First-principles data

DFT (r2SCAN) run on Na2PtH2F8 (space group C2/m) finished: H quadrupolar coupling magnitude = 0.234 MHz, highest H NQR frequency = 0.176 MHz